Computed values

ScMo2O6 in P21/c, (11-1) surface / r2SCAN / surface energy σ: 0.93 J/m^2
Sc<sub>3</sub>Se<sub>4</sub> in #166 / r2SCAN+rVV10 / DOS at E<sub>F</sub>: 0.29 per eV per atom
AuIn<sub>5</sub>Te<sub>8</sub> in #111 / r2SCAN+rVV10 / G-modulus: 15.1 GPa / elastic modulus: 38.9 GPa / Poisson coefficient: 0.29 / D<sub>calc</sub>: 6.14 g cm⁻³ / modulus of hydrostatic compression: 30.5 GPa / universal anisotropy index A^U: 0.98
Ta<sub>3</sub>Nb<sub>2</sub>Ir in #65 / r2SCAN (remark: metallic, and in good metals electrons carry most of the heat) / bulk/shear modulus ratio: 2.48 / compressional wave velocity: 4.83 km/s / speed of sound (transverse waves): 2.48 km/s / average sound velocity: 2.77 km/s / Θ<sub>D</sub>: 320 K / minimum lattice thermal conductivity κ<sub>min</sub>: 0.82 W/mK
MgRu<sub>4</sub>Si<sub>3</sub> in #123 / r2SCAN / formation energy per atom: -0.58 eV atom⁻¹
NiPdBi<sub>2</sub> in #164 / r2SCAN / bulk modulus: 100 GPa
Ga<sub>2</sub>AlSb<sub>3</sub> in #119, antimony antisite on the gallium site, at the chemical potential limit most favorable to the defect / r2SCAN+rVV10 with HSE06 band edges / formation energy in the +2 charge state with the Fermi level at the valence band maximum: 0.63 eV / formation energy in the +1 charge state with the Fermi level at the valence band maximum: 0.95 eV / formation energy in the 0 charge state with the Fermi level at the valence band maximum: 1.71 eV / formation energy in the -1 charge state with the Fermi level at the valence band maximum: 2.88 eV / formation energy in the -2 charge state with the Fermi level at the valence band maximum: 4.22 eV / formation energy in the -3 charge state with the Fermi level at the valence band maximum: 5.76 eV
Ca<sub>2</sub>BiInO<sub>6</sub> in #14 / r2SCAN / average electron effective mass: 0.53 m_e
Sr3SiO5 in I4/mcm / r2SCAN with the gap of HSE06, with independent particles / extinction coefficient k of the film at 193 nm: 0.05 / refractive index n of the film at 193 nm: 2.16
Rb<sub>2</sub>SrSn<sub>2</sub>Se<sub>4</sub> in #12, (010) slab, film 8.4 angstroms in thickness / rev-vdW-DF2 / calculated band gap: 1.22 eV
Nb<sub>3</sub>TeI<sub>7</sub> in #186 / r2SCAN+rVV10 / effective hole mass parallel to the ab plane: 10 m_e / hole mass parallel to the c-axis: 5.8 m_e
beta-Ga<sub>2</sub>O<sub>3</sub>, complex formed by iron incorporated on the gallium sublattice and an interstitial hydrogen atom / HSE06 / E<sub>b</sub> (Fermi level at the host's own trapped hole's level, > 0 is attractive): -0.31 eV / E<sub>b</sub> (Fermi energy at mid-gap, > 0 is attractive): 0.02 eV / E<sub>b</sub> (Fermi energy at the conduction band edge, > 0 is attractive): 0.70 eV / E<sub>b</sub> (neutral defects, > 0 is attractive): 1.09 eV
β-K2SO4-type Tl<sub>2</sub>SeO<sub>4</sub> / BEEF-vdW (remark: it relaxed far from the starting structure) / calculated band gap: 3.53 eV
Ca<sub>2</sub>TiSn<sub>2</sub>O<sub>8</sub> in #12 / r2SCAN shifted to the HSE06 gap / 589 nm refractive index along an indicatrix axis inclined at 32° to a: 1.90 / b-axis refractive index at 589 nm: 1.98 / RI at 589 nm (13° from the c axis): 2.01
Sn<sub>0.25</sub>Pb<sub>0.75</sub>O in #129, random solid solution / r2SCAN+rVV10 / volume: 19.2 A^3/atom
HgPSe<sub>2</sub>S in #2 / r2SCAN+rVV10 / average electron effective mass: 0.45 m_e
SbHCl<sub>6</sub> in #2 / r2SCAN+rVV10 shifted to the HSE06 gap / long-wavelength limit of the optical refractive index n<sub>∞</sub>: 1.87 / electronic part of the relative permittivity (ε<sub>el</sub>): 3.51 / n(589 nm): 1.93 / long-wavelength birefringence: 0.139 / refractive-index anisotropy at 589 nm: 0.158 / Abbe number V<sub>d</sub>: 19
CaTi<sub>4</sub>N<sub>6</sub> in #63 / r2SCAN / electric field gradient V<sub>zz</sub> at Ca: 2.44 ×10²¹ V/m² / EFG asymmetry parameter η at the Ca site: 0.92 / size of the Ca NMR quadrupolar coupling C<sub>Q</sub>: 2.40 MHz / highest Ca NQR frequency: 0.468 MHz
CaZnPH in #186 / BLYP / average electron effective mass: 0.43 m_e
C<sub>36</sub>H<sub>30</sub>Cl<sub>6</sub>Te<sub>3</sub> in #148 / r2SCAN+rVV10 / d<sub>NN</sub>(C–H): 1.08 Å / shortest C–C bond length: 1.39 Å / d<sub>NN</sub>(C–Te): 2.12 Å / d<sub>NN</sub>(Te–Cl): 2.57 Å
Cu<sub>2</sub>S in #224 / r2SCAN / electronic dielectric permittivity ε<sub>el</sub> (r2SCAN meta-GGA): 6.96
C<sub>21</sub>H<sub>15</sub>NO<sub>3</sub> in #2 / r2SCAN+rVV10 shifted to the HSE06 gap / RI at 589 nm (34° from the c axis): 1.67 / index of refraction at 589 nm along a principal axis tilted 36° from b: 2.02 / 589 nm refractive index along an indicatrix axis inclined at 36° to a: 2.46
AgHg<sub>2</sub>GaS<sub>4</sub> in #121 / r2SCAN / effective hole mass parallel to the ab plane: 1.2 m_e / hole mass parallel to the c-axis: 0.90 m_e
ferroelectric orthorhombic HfO<sub>2</sub>(110)/InP(110) / r2SCAN+rVV10 with HSE06 band edges / band offset VBM(HfO<sub>2</sub>) − VBM(InP): -2.69 eV / band offset CBM(HfO<sub>2</sub>) − CBM(InP): 1.97 eV
V<sub>5</sub>S<sub>6</sub> in #163 / HSE06 / calculated min. direct gap: 0.72 eV
C<sub>14</sub>H<sub>11</sub>BrClNO in #2 / r2SCAN+rVV10 / size of the N NMR quadrupolar coupling C<sub>Q</sub>: 3.83 MHz / highest N NQR frequency: 2.92 MHz / electric field gradient V<sub>zz</sub> at Br: 75.9 ×10²¹ V/m² / EFG asymmetry parameter η at the Br site: 0.13 / size of the Br NMR quadrupolar coupling C<sub>Q</sub>: 566 MHz / highest Br NQR frequency: 284 MHz
Zn3Al2SeS5 in R3, holes / HSE06 + SOC / Seebeck coefficient S at T = 900 K and doping concentration 1e+18 cm⁻³: 718 uV/K / Seebeck coefficient S at T = 900 K and doping concentration 1e+19 cm⁻³: 520 uV/K / Seebeck coefficient S at T = 900 K and doping concentration 1e+20 cm⁻³: 322 uV/K / Seebeck coefficient S at T = 900 K and doping concentration 1e+21 cm⁻³: 133 uV/K
Ga<sub>2</sub>At<sub>3</sub> in #141, +1.5% (110) biaxial strain / PET-MAD-S 1.6 (machine-learned potential) (remark: without LO-TO splitting) / highest optical phonon frequency at Γ: 124 cm⁻¹
BaMg<sub>2</sub>As<sub>2</sub>O<sub>8</sub> in #148 / DD-RSH-CAM+SOC / calculated band gap: 8.10 eV
Ni<sub>3</sub>Zn<sub>2</sub>Ga in #164 / r2SCAN / size of the Ga NMR quadrupolar coupling C<sub>Q</sub>: 3.10 MHz / highest Ga NQR frequency: 1.55 MHz
LaPd<sub>0.25</sub>V<sub>0.75</sub>O<sub>3</sub> in #14, random solid solution / r2SCAN+U / volume: 12.5 A^3/atom
La<sub>8</sub>Ga<sub>2</sub>Si in #12 / r2SCAN / La 5d contribution to N(E<sub>F</sub>) in states per eV per La atom: 0.95 / La 4f contribution to N(E<sub>F</sub>) in states per eV per La atom: 0.10 / Ga 4s contribution to N(E<sub>F</sub>) in states per eV per Ga atom: 0.021 / Ga 4p contribution to N(E<sub>F</sub>) in states per eV per Ga atom: 0.26 / Si 3p contribution to N(E<sub>F</sub>) in states per eV per Si atom: 0.23